Simulation summary

crystal & symmetry & method & result \\
\hline
Ir2HfSn & P63/mmc & r²SCAN & ρλ along the worst axis 17.4 ×10⁻¹⁶ Ω m² \\
Cu3Te2 & P-421m & r²SCAN & ρλ along the worst axis 22.9 ×10⁻¹⁶ Ω m² \\
CrMnPd14 & P4/mmm & r²SCAN & ρλ along the worst axis 10.0 ×10⁻¹⁶ Ω m²; spin polarisation of the current -3 % \\